Within r²SCAN+rVV10, amorphous Si17Te70Se13 (remark: a learned potential made the glass; its conductivities tend to be high) is found to have a k_min(300 K) in the Cahill-Pohl model of 0.23 W/(m·K), a high-temperature amorphous limit of thermal conductivity (Cahill–Pohl) of 0.23 W/(m·K), a longitudinal wave velocity of 2.15 km/s and a transverse speed of sound of 1.15 km/s.
Within SevenNet-l3i5 (machine-learned potential), PdTe2 (P-3m1, No. 164) (uniaxial [11-20] strain of +1%) is found to have a strain-induced change in total energy of 0.344 meV per atom and a uniaxial normal stress (compression negative) of 0.452 GPa.
Within r2SCAN meta-GGA, a self-trapped hole (STH) in Cu2AgPS4 (Pmn2_1, No. 31) (remark: no self-trapped carrier was found) is found to have an E_ST of 0.00 eV.
Within HSE06 hybrid DFT, MgSiF6 (R-3, No. 148) is found to have a theoretical band-gap energy of 10.45 eV.
FeCo8Ni3 (P-31m) was studied in PET-OMat-S (machine-learned potential) (remark: without LO-TO splitting), where its highest Γ-point phonon frequency equals 274 1/cm.
C14H9N3O3 (P2_1, No. 4) was studied in r²SCAN+rVV10, where its effective mass of holes in the b direction equals 9.1 m0 and its m_h* (∥ a) equals 20 m0.
GaNi2V2 (Cmmm, No. 65) was studied in r2SCAN meta-GGA, where its V 3d PDOS per atom integrated over occupied states equals 4.0, its centre of gravity of the occupied V 3d states with respect to the Fermi energy equals -1.79 eV, its Ni 3d PDOS per atom integrated over occupied states equals 8.8, its centre of gravity of the occupied Ni 3d states with respect to the Fermi energy equals -2.27 eV, its Ga 4s PDOS per atom integrated over occupied states equals 1.1 and its centre of gravity of the occupied Ga 4s states with respect to the Fermi energy equals -7.49 eV.
Within r²SCAN+rVV10, C10H7Br5O (P-1, No. 2) is found to have an E_above_hull of 225 meV per atom, a cohesion energy of 4.56 eV/atom and a density of 2.78 g cm⁻³.
the SnHgK2Te4(211) surface (I-42m, No. 121) was studied in r²SCAN+rVV10, where its γ_surf equals 0.37 J m⁻².
Ag4Mg6La (P-6m2, No. 187) was studied in r2SCAN meta-GGA, where its La 5d projected DOS at the Fermi level (states/eV per La atom) equals 1.73, its La 4f projected DOS at the Fermi level (states/eV per La atom) equals 0.10 and its Ag 4d projected DOS at the Fermi level (states/eV per Ag atom) equals 0.036.
In8PdSc2 (P4/mmm, No. 123) was studied in r2SCAN meta-GGA, where its plasma energy ħω_p equals 4.83 eV, its rms electron group velocity at E_F equals 7.09 ×10⁵ m/s, its λ × ρ_0 equals 15.9 ×10⁻¹⁶ Ω m², its minimum plasma frequency equals 3.43 eV, its largest intraband plasma frequency equals 5.39 eV and its resistivity × MFP along the best axis equals 13.1 ×10⁻¹⁶ Ω m².
Within HSE06 with r²SCAN's spin-orbit shift, a BiTeBr/SiH van der Waals heterostructure is found to have a theoretical energy gap of SiH of 2.91 eV.
SnFeBa2O6 (P4/mmm, No. 123) was studied in HSE06 hybrid DFT, where its theoretical bandgap E_g for a single spin orientation equals 2.26 eV.
Within r²SCAN+rVV10, Ba4As2Se (Fd-3m, No. 227) is found to have an atomic volume of 45.2 Å^3/atom.
Mg3CdO4 (Pm-3m) was studied in r2SCAN meta-GGA, where its bulk modulus B equals 160 GPa.
Within r2SCAN meta-GGA, Zn17ScSr (R3m, No. 160) is found to have a ρλ product along the least favorable axis of 24.3 ×10⁻¹⁶ Ω m².
Within r2SCAN meta-GGA, RuCa3O6 (R-3, No. 148) is found to have a lattice parameter a of 9.330 angstrom and a unit cell dimension c of 10.86 angstrom.
Y2N (R-3m, No. 166) was studied in r2SCAN meta-GGA, where its product of resistivity and electron mean free path in the ab plane equals 12.41 10⁻¹⁶ Ω m² and its ρ_0 × λ (∥ c) equals 43.02 10⁻¹⁶ Ω m².
Al on the Zn site next to a Ga antisite on the Zn site (AlZn–GaZn) in ZnGaInO4 (P2/m, No. 10) (compositionally ordered alloy) was studied in HSE06 hybrid DFT, where its E_b (Fermi level at the valence band maximum, positive = bound) equals -0.42 eV, its E_b (Fermi level in the middle of the gap, positive = bound) equals -0.42 eV, its E_b (Fermi level at the conduction band minimum, positive = bound) equals -0.42 eV and its E_b (neutral defects, positive = bound) equals -0.42 eV.
Within r²SCAN+rVV10, GaRhCaBa (R3m, No. 160) is found to have a mean Bader atomic volume of barium of 39.8 Å^3, a mean Bader atomic volume of calcium of 30.2 Å^3, a mean Bader atomic volume of rhodium of 34.2 Å^3 and a mean Bader atomic volume of gallium of 23.8 Å^3.
the Bi3Sc4Se(01-15) surface (R-3m, No. 166) was studied in r2SCAN meta-GGA, where its γ_surf equals 0.59 J m⁻².
orthorhombic PdSi(101) on rhombohedral PtTe(0001) was studied in r²SCAN+rVV10, where its work of separation per unit area equals 1.14 J m⁻², its shortest interfacial contact distance equals 2.70 angstrom and its junction contact potential equals 0.05 eV.
Zn4Cu2Ti (Cmmm, No. 65) was studied in r2SCAN meta-GGA, where its density of states at the Fermi energy equals 0.32 per eV per atom.
Within r2SCAN meta-GGA, Ir8Ni (I4/mmm) is found to have a D(E) averaged from about 0.2 eV below to about 0.2 eV above E_F of 1.044 states/eV per atom.
ZnMoO4 (P63mc) was studied in r2SCAN meta-GGA, where its total magnetic moment per atom equals 0.00 Bohr magnetons per atom.
Within r2SCAN meta-GGA, Ga3Ir2Ru (Cmmm, No. 65) is found to have an elastic stiffness constant C44 of 94.8 GPa, an elastic stiffness constant C55 of 95.7 GPa and an elastic stiffness constant C66 of 114 GPa.
VSc3Na3O8 (R-3m, No. 166) was studied in r²SCAN+U, where its m_h (∥ ab) equals 9.7 m0.
NpPb2NaO6 (P2_1/c, No. 14) was studied in r2SCAN meta-GGA, where its V_zz at the Np nucleus equals -50.9 ×10²¹ V/m² and its EFG asymmetry parameter η at the Np site equals 0.95.
Ge2MoO6 (C2/c, No. 15) was studied in r²SCAN+U, where its electron DOS effective mass equals 3.7 m0, its effective density of states in the conduction band at 300 K equals 1.8e+20 cm^-3, its ΔE to next CB (same spin) equals 0.09 eV, its energy offset to the CBM of the other spin channel equals 0.99 eV, its effective hole mass equals 4.2 m0 and its valence-band density-of-states effective mass equals 5.4 m0.
Ag12GaAl3 (P4/mmm) was studied in r2SCAN meta-GGA, where its imaginary part of the interband dielectric function at 3 eV equals 5.5 and its imaginary part of the interband dielectric function at 5 eV equals 4.2.
Mo2V5Nb (I4/mmm, No. 139) was studied in r2SCAN meta-GGA, where its magnetic moment at the Mo site equals -0.07 μ_B.
The (011) surface of YTaN2 (Pnma) was studied in r2SCAN meta-GGA, where its γ_surf equals 1.92 J m⁻².